Computed values

When intermetallic TiCo₇Ni in Imm2 is calculated with PBEsol+DMFT, the electronic heat capacity coefficient γ is 99.09 mJ/(mol K²).

We ran PBEsol+DMFT on NiIn6 in P4/mmm and found that its electronic heat capacity coefficient γ is 10.024 mJ/(mol K²).

When the (010) facet of intermetallic MgZrNi₂ in Amm2 (t_film = 5.0 Å) is calculated with PBEsol+DMFT, the electronic heat capacity coefficient γ is 9.520 mJ/(mol K²).

We ran PBEsol+DMFT on Nb₃Ge (niobium germanide) in Cmcm and found that its electronic heat capacity coefficient γ is 7.388 mJ/(mol K²). In the lab, Nb3Ge (Pm-3n) shows a Sommerfeld coefficient of 30 mJ/(mol K²) (crystalline, heat capacity).

We ran PBEsol+DMFT on Zr₃Ni₃Ge₂Si in P6̄2m and found that its electronic heat capacity coefficient γ is 12.339 mJ/(mol K²).

We ran PBEsol+DMFT on Fe3Ir in Pmmn and found that its electronic heat capacity coefficient γ is 18.576 mJ/(mol K²).

We ran PBEsol+DMFT on MnFeCoNi in R3m and found that its electronic heat capacity coefficient γ is 35.016 mJ/(mol K²).

When intermetallic PdNi₆Sn₄ in P3m1 is calculated with PBEsol+DMFT, the electronic heat capacity coefficient γ is 22.81 mJ/(mol K²).

When Y2Co5P2 in P4/mmm (+3% biaxial strain in the (001) plane) is calculated with PBEsol+DMFT, the electronic heat capacity coefficient γ is 28.170 mJ/(mol K²).

When HfVMo₂N₄ (hafnium vanadium molybdenum nitride) in P3m1 (under biaxial strain of +0.5% in the (0001) plane) is calculated with PBEsol+DMFT, the electronic heat capacity coefficient γ is 16.240 mJ/(mol K²).

When intermetallic MoRh₃Co₂ in P6̄m2 is calculated with PBEsol+DMFT, the electronic heat capacity coefficient γ is 75.72 mJ/(mol K²).

We ran PBEsol+DMFT on intermetallic NiAuSn in F4̄3m and found that its electronic heat capacity coefficient γ is 8.481 mJ/(mol K²).